DFT results

We ran PBEsol+DMFT on tetragonal Ba2TiS2Te2 (I4/mmm) and found that its Sommerfeld constant is 2.205 mJ/(mol K²).

When orthorhombic Nb2Al3 (Cmcm) is calculated with PBEsol+DMFT, the Sommerfeld constant is 8.115 mJ/(mol K²).

When TiPtAl2 (P4/mmm) is calculated with PBEsol+DMFT, the Sommerfeld constant is 3.464 mJ/(mol K²).

We ran PBEsol+DMFT on a free-standing 2D crystal of monoclinic TiV2Se6 (C2/m) (1 layer thick) and found that its Sommerfeld constant is 46.818 mJ/(mol K²).

When ScCrIr6 (P4/mmm) is calculated with PBEsol+DMFT, the Sommerfeld constant is 13.256 mJ/(mol K²).

We ran PBEsol+DMFT on Ir2Ni3 (R-3m) and found that its Sommerfeld constant is 26.205 mJ/(mol K²).

When a rhombohedral BaIrRhCu(11-20) slab (R3m) (4.3-Å-thick slab) is calculated with PBEsol+DMFT, the Sommerfeld constant is 28.432 mJ/(mol K²).

We ran PBEsol+DMFT on CoGa2 (P4/mmm) and found that its Sommerfeld constant is 4.713 mJ/(mol K²).

When a tetragonal Pt2Ni(0 0 1) slab (I4/mmm) (5.5-Å-thick slab) is calculated with PBEsol+DMFT, the Sommerfeld constant is 22.416 mJ/(mol K²).

When Mo2GaC MAX phase (P6_3/mmc) (uniaxially strained by -1.6% along [0001]) is calculated with PBEsol+DMFT, the Sommerfeld constant is 5.924 mJ/(mol K²).

When tetragonal NbSiBi (P4/nmm) is calculated with PBEsol+DMFT, the Sommerfeld constant is 2.421 mJ/(mol K²).

We ran PBEsol+DMFT on Ti6IrCu (I4/mmm) and found that its Sommerfeld constant is 26.336 mJ/(mol K²).

We ran PBEsol+DMFT on a (010) film of IrNiO4 (about 12 Å thick ({110} on the underlying tetragonal axes), with C for the outermost O) and found that its Sommerfeld constant is 20.910 mJ/(mol K²).

We ran PBEsol+DMFT on monoclinic CoNi3Al2 (Cm) and found that its Sommerfeld constant is 21.306 mJ/(mol K²).

We ran PBEsol+DMFT on tetragonal HfCoAl5 (P4/mmm) and found that its Sommerfeld constant is 6.132 mJ/(mol K²).

When MoPt5 (P2/m) is calculated with PBEsol+DMFT, the Sommerfeld constant is 17.082 mJ/(mol K²).